Calculations on Ag4OF (P2/m) with SevenNet-l3i5 (machine-learned potential) yield a unit cell volume (6 atoms) of 91.66 Å³.

Calculations on Hg4CdMgTe6 (P3m1) with r2SCAN yield a unit cell volume (12 atoms) of 422.0 Å³ and a volume per atom of 35.17 Å³.

With PBEsol, we obtain for ZrAl2N (Cmmm) a cell volume (8 atoms) of 110.3 Å³.

With HSEsol, we obtain for Nb7Ba8K8AsS32 (Pm) a unit-cell volume (Z = 1) of 1566 Å³ and a volume per atom of 27.96 Å³.

Calculations on ZrBa2TeO6 (R3m) with r2SCAN yield a conventional cell volume (hexagonal axes) of 468.3 Å³, a number of atoms in the cell of 30 and a volume per atom of 15.61 Å³.

Calculations on V3O7 (P4/nmm) with r2SCAN yield a volume of the unit cell (60 atoms) of 692.4 Å³.

With r2SCAN, we obtain for GeSi (P-3m1) a volume of the unit cell (12 atoms) of 257.2 Å³.

Calculations on TiPbSe3 (P4mm) with PBEsol yield a cell volume (5 atoms) of 132.8 Å³.